Calculations on FeCoNiCu (Pmmm) with r2SCAN yield a total magnetic moment of 5.57 μB per formula unit.
With r2SCAN, we obtain for La4LuPb3Ge (C2/m) (remark: the magnetic order is undecided) a total magnetic moment of 0.39 μB per formula unit.
Calculations on Sr2CaTi3O9 (P4/mmm) with r2SCAN yield a total magnetic moment of 0.00 μB per formula unit.
With B3LYP, we obtain for Ni3V2O8 (Cmce) a total magnetic moment of 2.00 μB per formula unit.